According to vdW-DF2, Mn3O4 (manganomanganic oxide) in I41/amd has a K_0 of 112 GPa. In experiments on it, the bulk modulus is 137 GPa (hausmannite, powder, isothermal, pressure derivative assumed 4, static compression).

According to r2SCAN, Ni3AuGa2 in P4/mmm has a K_0 of 179 GPa.

At the r2SCAN level, MgIrSn in F-43m shows a K_0 of 115 GPa.

At the r2SCAN level, ScRu2B3 in Cmcm shows a K_0 of 258 GPa.